Calculated properties

Formula	Space group	Case	Theory	Work function [eV]
Al4GaCu7	P-1, No. 2	(001) facet, 19.0 Å film	DFT-HSE06	4.65
CaPtAl	Pbcm	(010) surface, 11.3 Å film	rev-vdW-DF2	3.58
AuYMg2	Cmcm, No. 63	(010) facet, 15.2 Å film	BEEF-vdW	3.17
GaCoU	P-62m, No. 189	(10-10) facet, GaCoU-terminated, with Ga beneath	DFT-r2SCAN	3.24